DFT results

[DFT (PBEsol)] ordered Ga0.5In0.5N [P-4m2]: density = 6.627 g/cm3, avg. NN distance rNN = 2.014 Å, lattice parameter a = 3.337 Å, c = 4.785 Å, mean distance between the indium site and the 4 closest atoms = 2.140 Å
[r2SCAN meta-GGA] copper manganese oxide Cu4Mn7O16 [P2/m]: density = 5.40 g/cm3, energy of cohesion = 4.77 eV atom⁻¹
[r2SCAN meta-GGA] rhenium cobalt boride ReCoB [P-62m]: density = 14.26 g/cm3, energy of cohesion = 6.31 eV atom⁻¹, electronic DOS g(EF) = 0.512 per eV per atom
[r2SCAN meta-GGA] BSeBr [Pnma]: density = 3.45 g/cm3, energy of cohesion = 3.68 eV atom⁻¹
[r2SCAN meta-GGA] rock-salt ScSb [Fm-3m]: density = 5.44 g/cm3, decomposition energy ΔEd (compound minus competing phases) = -209 meV per atom, energy of cohesion = 4.41 eV atom⁻¹, electronic DOS g(EF) = 0.14 per eV per atom [measured: cohesive energy 774 kJ/mol (heats of formation)]
[r2SCAN+rVV10] zirconium titanium germanide ZrTiGe [I4/mmm]: density = 6.47 g/cm3, decomposition energy ΔEd (compound minus competing phases) = -40 meV per atom, energy of cohesion = 5.82 eV atom⁻¹, electronic DOS g(EF) = 0.45 per eV per atom
[DFT (PBE)] ordered Rb0.5K0.5Cl [P4/mmm], 3 + 3 superlattice: density = 2.719 g/cm3, avg. NN distance rNN = 3.377 Å, lattice parameter a = 3.906 Å, c = 23.48 Å, average distance d_avg from K to the 8 nearest atoms = 3.352 Å, average distance d_avg from Rb to the 8 nearest atoms = 3.418 Å [measured: Rb0.5K0.5Cl (alloy, rock salt, Fm-3m): density 2.434 g/cm³ (300 K, X-ray density)]
[r2SCAN meta-GGA] Sc-Ni-Zn-Al compound Sc3Ni2ZnAl3 [P-62m]: density = 4.52 g/cm3, decomposition energy ΔEd (compound minus competing phases) = 58 meV per atom, energy of cohesion = 4.29 eV atom⁻¹, electronic DOS g(EF) = 0.39 per eV per atom